DFT results

Formula & Space group & Functional & V/N [Å³/atom] \\
\hline
hafnium titanium boride HfTiB4 & P6/mmm, #191 & DFT-PBEsol & 9.1 \\